Computed values

Q: What does PBE+D3(BJ) give for monoclinic Pt1 S4 Ti1 in P2/m?
A: The unit cell volume (6 atoms) is 109.0 Å³ and the volume per atom is 18.16 Å³.

Task: estimate the MACE-MPA-0 (machine-learned potential) result for trigonal Ga2 Pt2 Zn1 in P-3m1.
Answer: conventional cell volume (Z = 1) 83.64 Å³